According to r2SCAN, Ti [P6/mmm] (-0.5% uniaxial strain along [0001]) has a ⟨v_F⟩ of 2.120 10⁵ m/s, a ΔE vs. the undeformed cell of 0.318 meV per atom and a σ_uniaxial (tensile > 0) of -1.295 GPa.

At the r2SCAN level, CdZn [Pm-3m] (remark: doubtful) shows a ⟨v_F⟩ of 13.56 10⁵ m/s.

At the PBEsol level, SrRuCuZn [R3m, No. 160] (remark: doubtful) shows a ⟨v_F⟩ of 3.949 10⁵ m/s.

According to vdW-DF2, Se [C2/m, No. 12] (at 4 GPa) (remark: doubtful) has a ⟨v_F⟩ of 3.735 10⁵ m/s.